DFT results

Task: estimate the r2SCAN+rVV10 with HSE06 band edges result for an AlP (110)/Bi2SiO5 (110) heterostructure.
Answer: valence band offset of AlP with respect to Bi2SiO5 1.82 eV

Q: What does r2SCAN give for BaSc2TiRu2Ge (P4/nmm)?
A: The D_calc is 6.21 g/cc, the cohesive energy of the solid is 5.18 eV/atom and the DOS at the Fermi level is 0.31 per eV per atom.